DFT results

With r2SCAN, we obtain for ScSe5 [P-1, no. 2] a unit cell volume of 340.7 Å³, a number of atoms in the cell of 12 and a volume per atom of 28.39 Å³.
Calculations on Rh3SbTe5 [Pm, no. 6] with r²SCAN+rVV10 yield a conventional cell volume (Z = 6) of 1266 Å³.
Calculations on HfMoSb4 [Cm, no. 8] with HSE06+D3 yield a unit-cell volume (12 atoms) of 257.4 Å³.
Calculations on As2BaO8Zr [P-3m1, no. 164] with PBEsol yield a cell volume V (Z = 1) of 194.4 Å³ and a volume per atom of 16.20 Å³.